crystal  space group  theory  E_hull [meV/atom]  energy of cohesion [eV per atom]  ρ_calc [g/cc]  net magnetic moment [μB per formula unit]  formation energy per atom including spin-orbit coupling [eV per atom]
K3Cm(AsO4)2  P21/m, monoclinic  r²SCAN  0.0  4.66  4.88  0.00  -2.167